Simulation summary

Calculations on LaPdAs2 in P4/nmm with DFT (r2SCAN) yield a formation enthalpy of -1.0 eV atom⁻¹.
With DFT (r2SCAN), we obtain for Li4RhGe in Immm an e-ph-limited resistivity at room temperature, minimised over current direction of 8.47 μΩ cm.
With optB86b-vdW, we obtain for LiSnO(OH) in Pmn21 a mass per unit volume of 4.24 g/cm3.
Calculations on Zr2MnIrSi2 in Pmn21 with DFT (r2SCAN) yield a mass per unit volume of 8.36 g/cm3, an energy relative to the most stable decomposition products of 13 meV per atom, a cohesive energy of the solid of 6.16 eV atom⁻¹ and a DOS at the Fermi level of 0.51 per eV per atom.